Computed values

Crystal & Space group & Method & Superconducting transition temperature for μ* = 0.10 without 4f moments [K] & Superconducting transition temperature for μ* = 0.16 without 4f moments [K] \\
\hline
L21 SnPd$_{2}$Tm & - & DFT-r2SCAN & 4.7 & 3.1 \\
GaNdPd & Pnma & DFT-r2SCAN & 2.8 & 1.3 \\